* BeZnSn2As4 (I-4), n-type carriers: HSE06 + spin-orbit coupling Seebeck coefficient at 900 K and a carrier concentration of 1e+18 cm⁻³ -574 μV K⁻¹, Seebeck coefficient at 900 K and a carrier concentration of 1e+19 cm⁻³ -383 μV K⁻¹, Seebeck coefficient at 900 K and a carrier concentration of 1e+20 cm⁻³ -221 μV K⁻¹, Seebeck coefficient at 900 K and a carrier concentration of 1e+21 cm⁻³ -122 μV K⁻¹
* BaSrMnS3 (Pnma): r²SCAN+rVV10 G 26.9 GPa, Young's modulus (Y) 68.1 GPa, Poisson's ratio σ 0.27, crystal density 4.12 g cm⁻³, bulk modulus (K) 47.0 GPa, elastic anisotropy index Aᵁ 0.76
* Cu2Au3Zn4 (C2/m): r²SCAN real permittivity ε′ at 633 nm -13, ε_2 at 633 nm 12
* MnFeCo6 (Amm2): r²SCAN energy width of the hyperbolic regime 0.00 eV, CIELAB chroma 1, L* colour parameter 79, a* 1, CIELAB yellow-blue coordinate b* -1, minimum plasma frequency over polarization directions 6.43 eV
* Se2S (C2): r²SCAN G 7 GPa, Young's modulus (Y) 18 GPa
* KSr2IO6 (P21/c): r²SCAN shortest I–O bond length 1.88 Å, shortest Sr–O bond length 2.49 Å, shortest K–O bond length 2.53 Å
* MgSiO3 (magnesium metasilicate) (P-1), (001) face: r²SCAN surface energy 0.6 J/m²
* LaMgCu17 (R3m): r²SCAN abs(C_Q) for Mg 0.721 MHz, highest nuclear quadrupole resonance frequency of magnesium 0.216 MHz
* CsCeTeSe (P-3m1): r²SCAN+rVV10 energy above the convex hull 11 meV atom⁻¹, atomisation energy per atom 4.42 eV atom⁻¹, crystal density 5.21 g cm⁻³, formation energy with SOC -1.813 eV atom⁻¹
* BiPd2Te2 (P63/mmc): r²SCAN+rVV10 CIELAB lightness 83, CIELAB red-green coordinate a* 1, CIE 1976 b* coordinate -1, C* 2
* Ti2Co7 (Fmmm): r²SCAN density of electronic states at ε_F 0.85 per eV per atom
* SrV2O6 (Pnma), at 600 K: r²SCAN v_median of heat carriers along the axis of smallest κ 1.9 km/s, median lifetime of heat-carrying phonons along the direction of lowest thermal conductivity 2.6 ps
* Cu(C4H4N2)(SCN) (P21), p-type conduction: r²SCAN + spin-orbit coupling max. power factor/τ (T = 300 K) 16 ×10¹⁰ W/(m K² s), max. power factor/τ (T = 600 K) 28 ×10¹⁰ W/(m K² s), max. power factor/τ (T = 900 K) 33 ×10¹⁰ W/(m K² s)
* Al3PAs2 (I-4m2), -2% biaxial strain in the (001) plane: TPSS strain-induced change in total energy 6.849 meV atom⁻¹, average in-plane stress (tensile positive) -2.476 GPa
* MgZnSe2 (Pmn21): r²SCAN+rVV10 a-axis hole effective mass 0.85 m_e, m_h* along c 1.2 m_e, hole effective mass along b 1.9 m_e
* Cs2GeOSeS (C2/m): r²SCAN+rVV10 shifted to the HSE06 gap b-axis refractive index at 589 nm 1.82, refractive index n for 589 nm light polarised at 52° to the c axis 1.92, refractive index at 589 nm in a direction 11° from the a axis 2.07
* C19H12BrN (P-1): r²SCAN+rVV10 principal EFG component V_zz at the N site -9.61 ×10²¹ V/m², η of the EFG at N 0.20, abs(C_Q) for N 4.75 MHz, highest nuclear quadrupole resonance frequency of nitrogen 3.80 MHz, principal EFG component V_zz at the Br site 72.6 ×10²¹ V/m², η of the EFG at Br 0.09
* CeNBr (P4/nmm): r²SCAN+rVV10 shifted to the HSE06 gap refractive index extrapolated to infinite wavelength 2.68, optical dielectric constant 7.18, refractive index at a wavelength of 589 nm 3.14, zero-frequency electronic birefringence Δn(0) 0.217, birefringence value (Δn) at λ = 589 nm 0.335, photon energy hν at the 1 per micron onset of direct absorption 2.53 eV
* YRh2In (P4/mmm): r²SCAN wavelength of the dip in reflectivity 400 nm, dip reflectivity R_dip 37 %
* Fe3Pt5 (C2/c): r²SCAN computed E_g 0.0 eV
* K2RhBr5 (Cmcm): HSE06 computed lowest direct bandgap 1.96 eV, computed band gap in the presence of spin-orbit coupling 1.84 eV
* ScC (Pnma): anisotropic Eliashberg theory in r²SCAN anisotropic Migdal–Eliashberg critical temperature T_c calculated with r²SCAN 1.4 K
* Ca2Au7Zn (P-4m2): r²SCAN atomic volume 21 A^3/atom
* PrAg2Ge2 (I4/mmm): r²SCAN (remark: metallic, and in good metals electrons carry most of the heat) B/G ratio 1.87, P-wave velocity V_P 4.35 km/s, S-wave velocity V_S 2.43 km/s, average elastic wave velocity v_m 2.71 km/s, Θ_D 294 K, minimum phonon thermal conductivity 0.68 W/m-K